Task: estimate the a learned potential, on slabs that it relaxed and DFT didn't result for GeTa₂O₆ in C2/c, #15.
Answer: mean surface energy of the equilibrium shape, from slabs that a learned potential relaxed and DFT didn't 0.86 J/m², share of the equilibrium shape on its main form of face, from slabs that a learned potential relaxed and DFT didn't 44 %, flatness of the equilibrium shape, from slabs that a learned potential relaxed and DFT didn't 1.86, elongation of the equilibrium shape, from slabs that a learned potential relaxed and DFT didn't 1.08 and sphericity of the equilibrium shape, from slabs that a learned potential relaxed and DFT didn't 0.84